Simulation summary

compound  symmetry  functional  formation energy [eV/atom]
cubic TiPdGe  F-43m  PET-OMat-S (machine-learned potential)  -0.6
tetragonal NiAgRh2  I4/mmm  PET-OMat-S (machine-learned potential)  0.3